Simulation summary

Q: What does r2SCAN+U give for triclinic NiMn2Fe3(PO4)6 (P1)?
A: The μ_0M_s is 0.38 T.

Q: What does r2SCAN+rVV10 give for orthorhombic La3Sb2O (Pnma)?
A: The μ_0M_s is 0.016 T and the spin polarization at the Fermi level is 2 %.

Q: What does DFT (r2SCAN) give for orthorhombic Y-Sc-Al compound Y2ScAl2 (Immm)?
A: The μ_0M_s is 0.096 T and the spin polarization at the Fermi level is 56 %.

Q: What does DFT (r2SCAN) give for cubic Sc-Co-Pt compound Sc12Co6Pt (Im-3)?
A: The μ_0M_s is 0.011 T and the spin polarization at the Fermi level is 37 %.

Task: estimate the DFT (r2SCAN) result for tetragonal silver zirconium fluoride Ag4ZrF10 (I4/m).
Answer: μ_0M_s 0.12 T and spin polarization at the Fermi level -100 %

Task: estimate the DFT (r2SCAN) result for tetragonal Co-Pd-In compound CoPdIn2 (P4/mmm).
Answer: μ_0M_s 0.23 T and spin polarization at the Fermi level -22 %

Q: What does r2SCAN+U give for Tl2CaFeF6 (I4/mmm)?
A: The μ_0M_s is 0.29 T.

Q: What does DFT (r2SCAN) give for monoclinic sodium lithium neptunium oxide Na2LiNpO4 (P2/m)?
A: The μ_0M_s is 0.23 T.

Q: What does DFT (r2SCAN) give for tetragonal Ti-Pd-Sn compound Ti2PdSn (P4/mmm)?
A: The μ_0M_s is 0.38 T and the spin polarization at the Fermi level is 15 %.

Q: What does DFT (r2SCAN) give for La3RhGa (C2/m)?
A: The μ_0M_s is 0.012 T and the spin polarization at the Fermi level is -12 %.

Q: What does r2SCAN+rVV10 give for monoclinic AmBrCl2 (Pm)?
A: The μ_0M_s is 0.67 T.

Task: estimate the DFT (r2SCAN) result for tetragonal lanthanum tin silicide La5SnSi2 (I4/mcm).
Answer: μ_0M_s 0.053 T and spin polarization at the Fermi level 53 %